1. Mg₂Cd₅Te₇ in R3m: DFT (r2SCAN) m_e* 0.12 m_e